Q: What does r²SCAN give for Ni15CuSb4 in P4/mmm, no. 123?
A: The states at the Fermi level per eV per atom of its element (Ni 3d) is 0.56, the states at the Fermi level per eV per atom of its element (Cu 3d) is 0.13, the states at the Fermi level per eV per atom of its element (Sb 5s) is 0.017 and the states at the Fermi level per eV per atom of its element (Sb 5p) is 0.31.

Task: estimate the r²SCAN result for ScMg2 in Cmcm, no. 63.
Answer: volume 23.2 Å³ per atom

Q: What does r²SCAN give for YZr3N4 in Pm-3m, no. 221?
A: The bulk modulus is 238 GPa.

Task: estimate the r²SCAN result for ErP5O14 in Pnma.
Answer: mean Bader charge (Er) 2.42 e, mean Bader charge (P) 3.88 e and mean Bader charge (O) -1.56 e

Q: What does r²SCAN give for Zn2Ge2As3P in C2?
A: The powder d is 144 pm/V, the largest d with pump and harmonic polarised alike is 209 pm/V and the Miller ratio is 0.092 pm/V.

Task: estimate the r²SCAN+U result for MgMnTi2O6 in R3, no. 146 (at 300 K).
Answer: median free path (heat carriers) 57 nm, median speed (heat carriers) 4.3 km/s and median lifetime (heat carriers) 10 ps

Task: estimate the HSE result for SrAlOsO5 in C2/c, no. 15.
Answer: calculated least direct gap 2.70 eV

Q: What does r²SCAN+rVV10 give for ScTaGe in P4/nmm?
A: The volume is 18.8 Å³ per atom.

Q: What does GGA-PBEsol give for MgLa2Cu3Al4 in P-4m2, no. 115 (-3.6% biaxial strain in the (100) plane)?
A: The volume is 18.6 Å³ per atom.

Q: What does r²SCAN give for Sr3Mg3Al8 in Immm, no. 71?
A: The interband ε2 (0.5 eV) is 51, the interband ε2 (0.75 eV) is 28, the interband ε2 (1 eV) is 21, the interband ε2 (1.25 eV) is 37, the interband ε2 (1.5 eV) is 32 and the interband ε2 (2 eV) is 30.

Q: What does r²SCAN with HSE06 band edges give for N on S's site in Cu4Zr7S16 in R3m (site 3a at 0 0 0.43, in the growth that favours it most)?
A: The formation energy with Fermi level in mid gap is 1.21 eV.

Q: What does r²SCAN+rVV10 give for Rb3Ce3TiTe8 in R-3m?
A: The mean Bader basin volume (Rb) is 30.1 Å³, the mean Bader basin volume (Ce) is 23.1 Å³, the mean Bader basin volume (Ti) is 11.8 Å³ and the mean Bader basin volume (Te) is 50.1 Å³.